First-principles data

Within DFT-r2SCAN, V6CrGe (space group Pm-3) is found to have an energy above the convex hull of 19 meV per atom, an E_coh of 4.61 eV atom⁻¹, a density of states at the Fermi level of 0.51 per eV per atom, a bare linear specific-heat coefficient γb of 9.52 mJ/(mol K²) and a mass density of 6.78 g cm⁻³.